HfNi₄Si₂(201) surface in P4₂/mnm, No. 136, NSP calculation / r²SCAN / work function 4.58 eV
CaAgAu2Ga2 in P-3m1, (10-10) surface, ending in AuGa over AuGa / r²SCAN / work function 4.47 eV